Calculated properties

1. LaAuGa5 [P4/mmm]: DFT-r2SCAN energy above hull 160 meV/atom, cohesive energy 3.45 eV/atom, states at Fermi level 0.38 per eV per atom, unenhanced Sommerfeld coefficient 6.30 mJ/(mol K²), density 7.89 g/cm³, formation energy with spin-orbit coupling -0.386 eV/atom
2. PdAg<sub>5</sub>Au<sub>6</sub> [C2/m, no. 12]: DFT-r2SCAN energy above hull 18 meV/atom, cohesive energy 3.32 eV/atom, states at Fermi level 0.26 per eV per atom, unenhanced Sommerfeld coefficient 7.4 mJ/(mol K²), density 14.74 g/cm³, formation energy with spin-orbit coupling -0.077 eV/atom
3. ZrMnP [P-62m]: DFT-r2SCAN energy above hull 30 meV/atom, cohesive energy 5.17 eV/atom, states at Fermi level 0.49 per eV per atom, unenhanced Sommerfeld coefficient 3.48 mJ/(mol K²), density 6.41 g/cm³
4. TiNbPd<sub>2</sub> [P4/mmm, no. 123]: DFT-r2SCAN energy above hull 69 meV/atom, cohesive energy 5.25 eV/atom, states at Fermi level 0.87 per eV per atom, unenhanced Sommerfeld coefficient 8.16 mJ/(mol K²), density 9.32 g/cm³
5. Ba<sub>3</sub>ZrRuO<sub>7</sub> [I4mm, no. 107]: DFT-r2SCAN energy above hull 22 meV/atom, cohesive energy 5.98 eV/atom, states at Fermi level 0.14 per eV per atom, unenhanced Sommerfeld coefficient 4.0 mJ/(mol K²), density 6.50 g/cm³
6. cubic perovskite SrFeO3 [Pm-3m]: r2SCAN, quasi-harmonic to first order, at constant pressure, with the electrons' part, if any heat capacity at constant pressure at 300 K by r2SCAN 109.0 J/(mol K)
7. Li<sub>2</sub>ZrGeTe<sub>4</sub> [P2/m, no. 10]: r2SCAN+rVV10 energy above hull 45 meV/atom, cohesive energy 3.73 eV/atom, states at Fermi level 0.019 per eV per atom, unenhanced Sommerfeld coefficient 0.32 mJ/(mol K²), density 5.51 g/cm³, formation energy with spin-orbit coupling -0.813 eV/atom
8. Mg<sub>14</sub>SiBi [Amm2, no. 38]: DFT-r2SCAN energy above hull 123 meV/atom, cohesive energy 1.90 eV/atom, states at Fermi level 0.35 per eV per atom, unenhanced Sommerfeld coefficient 13.0 mJ/(mol K²), density 2.67 g/cm³, formation energy with spin-orbit coupling 0.039 eV/atom
9. PdSn<sub>4</sub> with cobalt occupying 1 out of 4 palladium sites and lead occupying 2 out of 16 tin sites: DFT-r2SCAN volume change on forming from the elements -4.21 %, heat of formation -0.173 eV/atom, energy above competing phases 0.017 eV/atom
10. HfNbNiSi2 [C2/m]: DFT-r2SCAN energy above hull 27 meV/atom, cohesive energy 6.18 eV/atom, states at Fermi level 0.46 per eV per atom, unenhanced Sommerfeld coefficient 5.45 mJ/(mol K²), density 8.67 g/cm³, formation energy with spin-orbit coupling -0.821 eV/atom
11. Cu2VTe4 [P-42m]: PBEsol+DMFT electronic heat capacity coefficient γ 12.040 mJ/(mol K²)
12. Sc6ZrAl [Cmmm]: DFT-r2SCAN energy above hull 102 meV/atom, cohesive energy 4.23 eV/atom, states at Fermi level 1.00 per eV per atom, unenhanced Sommerfeld coefficient 18.80 mJ/(mol K²), density 3.46 g/cm³